Calculated properties

RbK2PuF6 (space group #14) by r²SCAN -> Pu atomic magnetic moment μ(Pu) 4.36 Bohr magnetons
BiInS3 (space group #62), holes by HSE06 with spin–orbit coupling -> thermoelectric power (TEP) at 900 K with doping of 1e+18 per cubic centimetre 804 uV/K, thermoelectric power (TEP) at 900 K with doping of 1e+19 per cubic centimetre 606 uV/K, thermoelectric power (TEP) at 900 K with doping of 1e+20 per cubic centimetre 408 uV/K, thermoelectric power (TEP) at 900 K with doping of 1e+21 per cubic centimetre 218 uV/K
double perovskite Ba2MgWO6, antisite Mg on the Ba sublattice by DD-RSH-CAM -> (+2/+1) double donor level above the valence band 1.16 eV, (+2/+1) double donor level below the conduction band 4.36 eV, (+1/0) donor level above the valence band 1.51 eV, (+1/0) donor level below the conduction band 4.01 eV, (0/-1) acceptor level above the valence band 4.95 eV, (0/-1) acceptor level below the conduction band 0.58 eV
V3SeF7 (space group #15) by r2SCAN+U -> magnetization M 0.00 μB per atom
CoTeS2 (space group #166) by r²SCAN -> N(EF) with SOC 0.34 per eV per atom
AgInS2 (space group #166), Sn incorporated on the In sublattice, at the allowed chemical potentials that minimize its formation energy by r2SCAN with HSE06 band edges (remark: further charges may be stable) -> defect formation energy with EF halfway between the VBM and CBM -0.14 eV
shandite Rh3Sn2S2 by r²SCAN -> shear modulus G 55.1 GPa, elastic modulus 143 GPa, Poisson ratio (ν) 0.30, calculated density 8.14 g/cm³, inverse volume compressibility 118 GPa, universal anisotropic index 0.16 [lab value: density = 8.243 g/cm³ (trigonal, X-ray density)]
TaTi5Rh2 (space group #115) by r²SCAN -> formation energy -0.43 eV/atom